Calculated properties

Q: What does r²SCAN+rVV10 give for tetragonal CuGaSe₂ (101)/tetragonal CuInSe₂ (101)?
A: The work of separation is 1.17 J/m2, the shortest cross-interface distance d_min is 2.42 Å and the interface dipole Δ is -0.12 eV.

Task: estimate the DFT (r2SCAN) result for TiV₅Ga₂ (P4̄m2).
Answer: absolute value of the nuclear quadrupole coupling constant of gallium 3.92 MHz and highest pure quadrupole resonance frequency of gallium 2.21 MHz